Simulation summary

Within DFT-PBE, Cu₂NiRu in Cm, #8 is found to have a minimum distance from Ni to its nearest neighbors of 2.536 angstrom and a distance from nickel to the furthest atom in its first coordination sphere of 2.661 angstrom.